First-principles data

compound & symmetry & system & functional & remark & result & measured \\
\hline
Ga$_{0.067}$B$_{0.933}$P & P6$_3$mc, no. 186 & disordered solid solution & DFT-HSE06 & - & computed bandgap energy 1.73 eV & - \\
cubic rubidium hexachlorostannate & Fm$\bar{3}$m, no. 225 & - & r2SCAN+rVV10 shifted to the HSE06 gap & - & long-wavelength refractive index 1.74; ε$_∞$ 3.02; refractive index at 589 nm 1.77; Abbe number 36; direct optical absorption onset E$_{onset}$ at 1 μm⁻¹ 4.28 eV; computed onset energy in excess of the band gap E$_g$ 0.49 eV & refractive index = 1.658 (at 589 nm) \\
orthorhombic ZrTa$_2$C & Cmmm, no. 65 & - & PET-OMat-S (machine-learned potential) & - & ΔH$_f$ -0.46 eV/atom & - \\
Li3CuH4 & Pmn21 & - & DFT-r2SCAN & - & electron mass parallel to the b-axis 0.40 mₑ; a-axis electron effective mass 0.53 mₑ; electron effective mass m$_e$* along the c direction 0.84 mₑ & - \\
1T-titanium disulfide & - & - & r2SCAN+rVV10 & - & exfoliation energy (E$_{exf}$) 21.7 meV/Å^2 & - \\
LaCo6Sn4 & P-6m2 & - & DFT-r2SCAN & - & ΔH$_f$ 0.02 eV/atom & - \\
hexagonal RhZn$_2$Al$_6$ & P$\bar{6}$2m, no. 189 & - & HISS & doubtful & N(E) within ~0.2 eV of E$_F$ 0.258 states/eV per atom & - \\
rhombohedral LiSr$_3$NbO$_6$ & R$\bar{3}$c, no. 167 & - & DFT-r2SCAN & - & energy spacing of the two uppermost valence bands 0.00 eV & - \\
hexagonal ScTa$_4$S$_8$ & P6$_3$/mmc, no. 194 & - & DFT-r2SCAN & - & modulus of rigidity 58.4 GPa; Young's modulus of elasticity 143 GPa; Poisson's ratio ν 0.22; crystallographic density D$_x$ 6.83 g/cm^3; modulus of hydrostatic compression 82.6 GPa; universal elastic anisotropy index 0.50 & - \\
tetragonal copper selenophosphate & I$\bar{4}$2m, no. 121 & Br-on-Se substitution (BrSe) & r2SCAN with HSE06 band edges & further charges may be stable & trap level E$_t$ − E$_v$ (−/0) 0.06 eV; trap depth E$_c$ − E$_t$ (−/0) 0.89 eV & - \\
CaZnGe & P-6m2 & - & r2SCAN + spin-orbit coupling & The undoped crystal's own electrons and holes change the coefficient by 10 μV/K or more up to 10²¹ per cm³ at 300 K, up to 10²¹ at 600 K and up to 10²¹ at 900 K, and the second set's often at heavier doping and lower temperature too. Those values, of which some even have their sign reversed, hang on the overlap, and on giving electrons and holes the same relaxation time. r2SCAN can close a real gap. HSE06 gives these bands no gap & undoped thermopower at 300 K with ∇T along a -6 μV/K; undoped thermopower at 600 K with ∇T along a -1 μV/K; undoped thermopower at 900 K with ∇T along a 9 μV/K; S$_c$ (undoped, 300 K) -42 μV/K; S$_c$ (undoped, 600 K) -56 μV/K; S$_c$ (undoped, 900 K) -53 μV/K & - \\
Fe3Ge & Fm-3m & - & PBEsol+DMFT & - & largest long-lived d-shell local moment in the paramagnetic state 2.350 μB; maximum instantaneous local moment of a d shell 2.607 μB & - \\